First-principles data

Formula	Symmetry	Method	Result
magnesium nitrate (Mg(NO3)2)	#205	HSE06	computed band gap 5.95 eV
MnNi4Pd	#216	r2SCAN	reflectance (450 nm) 58 %; reflectance (550 nm) 58 %; reflectance (633 nm) 59 %; reflectance (650 nm) 59 %
Mg6STe5	#156	LDA	hole mass (harmonic mean over directions) 0.552 m_e
Zr5Co4Ni	#123	r2SCAN	states at the Fermi level 0.73 per eV per atom